r²SCAN gives IrPtSn$_{2}$ [P-3m1, no. 164] a D(E$_{F}$) of 0.37 per eV per atom. r²SCAN predicts that La$_{4}$PdCu [P4/mcc, no. 124] has a D(E$_{F}$) of 0.88 per eV per atom. r²SCAN predicts that Y$_{3}$Zn$_{4}$Al$_{2}$ [C2/m, no. 12] has a D(E$_{F}$) of 0.60 per eV per atom. r²SCAN predicts that Ti2Fe2CoPtAl2 [P-4m2] has a D(E$_{F}$) of 0.33 per eV per atom. r²SCAN gives TaNb$_{2}$Rh$_{5}$ [Pbam, no. 55] a D(E$_{F}$) of 0.82 per eV per atom. r²SCAN predicts that NbFeB$_{2}$ [Pnma, no. 62] has a D(E$_{F}$) of 0.21 per eV per atom. r2SCAN+rVV10 gives ZrInBi$_{2}$ [P4/mmm, no. 123] a D(E$_{F}$) of 0.43 per eV per atom. r2SCAN+U gives Fe$_{2}$P$_{5}$O$_{16}$ [P2/c, no. 13] a D(E$_{F}$) of 0.21 per eV per atom. r2SCAN+U predicts that BaMo$_{2}$(PO$_{4}$)$_{3}$ [R-3c, no. 167] has a D(E$_{F}$) of 0.16 per eV per atom. r²SCAN gives SrCaPtGa [Amm2, no. 38] a D(E$_{F}$) of 0.56 per eV per atom. r²SCAN predicts that La$_{5}$CoRh [P2$_{1}$/m, no. 11] has a D(E$_{F}$) of 0.87 per eV per atom. r²SCAN gives Pd$_{3}$Se$_{8}$ [R-3, no. 148] a D(E$_{F}$) of 0.58 per eV per atom. r²SCAN gives Mn$_{2}$Fe$_{3}$Zn [P4/mmm, no. 123] a D(E$_{F}$) of 0.45 per eV per atom. r²SCAN predicts that V$_{4}$WMn$_{5}$ [P4/mmm, no. 123] has a D(E$_{F}$) of 0.60 per eV per atom. r²SCAN predicts that BaSrIn4 [Imm2] has a D(E$_{F}$) of 0.20 per eV per atom. r²SCAN gives Sr$_{2}$Al$_{3}$Si$_{4}$ [Cmce, no. 64] a D(E$_{F}$) of 0.34 per eV per atom. r²SCAN gives Rh$_{2}$Pt$_{8}$Zn [C2/m, no. 12] a D(E$_{F}$) of 1.25 per eV per atom. r²SCAN predicts that Li$_{3}$CaZn$_{8}$ [P3m1, no. 156] has a D(E$_{F}$) of 0.33 per eV per atom. r²SCAN predicts that Zr$_{3}$NbC$_{4}$ [Cmmm, no. 65] has a D(E$_{F}$) of 0.21 per eV per atom. r²SCAN predicts that Sc$_{2}$PtSi$_{2}$ [P4/mbm, no. 127] has a D(E$_{F}$) of 0.37 per eV per atom. r2SCAN+rVV10 predicts that Y$_{2}$ZnBi$_{4}$ [P-4m2, no. 115] has a D(E$_{F}$) of 0.26 per eV per atom. r²SCAN gives ReFeP [Pnma, no. 62] a D(E$_{F}$) of 0.26 per eV per atom. r2SCAN+rVV10 predicts that Cs$_{2}$Pd$_{2}$Au [R-3m, no. 166] has a D(E$_{F}$) of 0.52 per eV per atom. r²SCAN gives Ca$_{2}$RhCu$_{2}$ [Immm, no. 71] a D(E$_{F}$) of 0.43 per eV per atom.